DFT results

* BaRe2O8 (space group P31m, no. 157): r²SCAN total magnetic moment 0.00 μB/formula unit
* Ca2YGe2Si2 (space group P-4m2, no. 115): r²SCAN magnetic moment 0.48 μB per formula unit
* WCo3 (space group Pm-3n, no. 223): HSE06 (remark: another spin order may be lower) total spin moment 2.93 μB per formula unit
* Cs7Na5Ce4F24 (space group Cm): r²SCAN+U (remark: the magnetic order is undecided) total magnetization per formula unit 4.0 Bohr magnetons
* Mn3Sn2Al (space group Cmmm): LDA (remark: not the ground state) magnetic moment 8.79 μB per formula unit
* Y2FeCo3 (space group R-3m, no. 166): N12 total spin moment 3.83 μB/formula unit
* Ni3GeO5 (space group P-1): r²SCAN+U magnetic moment 2.00 μB/formula unit
* Zr3Zn (space group Pm-3n, no. 223): r²SCAN net magnetic moment 0.00 μB/formula unit
* Cs3H(SH)2 (space group P4/mmm, no. 123): r²SCAN+rVV10 net magnetisation 0.00 μB per formula unit
* Cu9O8 (space group Cmmm): r²SCAN (remark: the magnetic order is undecided) total spin moment 1.00 μB per formula unit
* RbSn2I2F (space group P-3m1): r²SCAN+rVV10 total spin moment 0.00 μB/formula unit
* TlScCr2O8 (space group P-3m1, no. 164): r²SCAN total spin moment per formula unit 0.00 μB